Compound & Symmetry & Case & Functional & Remark & Result \\
\hline
Zn$_{2}$CuAs$_{2}$O$_{6}$ & Pbam, no. 55 & temperature: 300 & Boltzmann equation in r2SCAN+U & without scattering by spins & average lattice thermal conductivity at 300 K from the Boltzmann transport equation with r2SCAN+U 1.61 W/(m K); lowest directional κ$_{L}$ at 300 K (r2SCAN+U, phonon BTE) 1.40 W/(m K); r2SCAN+U Boltzmann-transport phonon thermal conductivity anisotropy factor (highest/lowest direction) at T = 300 K 1.33 \\
Co$_{2}$NiSrO$_{6}$ & Cmcm, no. 63 & temperature: 300 & Boltzmann equation in r2SCAN+U & - & average lattice thermal conductivity at 300 K from the Boltzmann transport equation with r2SCAN+U 35.80 W/(m K); r2SCAN+U phonon thermal conductivity at 300 K in the direction of poorest heat conduction 7.49 W/(m K); maximum-to-minimum directional phonon thermal conductivity ratio at 300 K from r²SCAN+U 7.2; average frequency-normalised phonon broadening at 300 K at the r2SCAN+U level 0.4 %; coherence fraction κ$_{C}$/κ$_{L}$ at 300 K (r2SCAN+U, BTE) 1.20 % \\